With r2SCAN+rVV10 with HSE06 band edges, we obtain for tetragonal HgCdTe<sub>2</sub>(100) [zincblende (110)] on top of tetragonal InGaAs<sub>2</sub>(112) [zincblende (110)] a hole barrier from HgCdTe<sub>2</sub> into InGaAs<sub>2</sub> of -0.123 eV and an electron barrier from InGaAs<sub>2</sub> into HgCdTe<sub>2</sub> of -0.249 eV. With r2SCAN+rVV10 with HSE06 band edges, we obtain for orthorhombic Sb<sub>2</sub>S<sub>3</sub>(100) on top of tetragonal ZnGeP<sub>2</sub>(110) a hole barrier from Sb<sub>2</sub>S<sub>3</sub> into ZnGeP<sub>2</sub> of -0.52 eV and an electron barrier from ZnGeP<sub>2</sub> into Sb<sub>2</sub>S<sub>3</sub> of -0.60 eV. Calculations on cubic InP(111)B on top of orthorhombic SrCaGe(001) with r2SCAN+rVV10 with HSE06 band edges yield a hole barrier from InP into SrCaGe of -1.09 eV and an electron barrier from SrCaGe into InP of -0.56 eV. With r2SCAN+rVV10 with HSE06 band edges, we obtain for orthorhombic AgCu<sub>2</sub>PS<sub>4</sub>(010) on top of 6H SiC(10-10) a hole barrier from AgCu<sub>2</sub>PS<sub>4</sub> into SiC of 0.620 eV and an electron barrier from SiC into AgCu<sub>2</sub>PS<sub>4</sub> of 0.200 eV.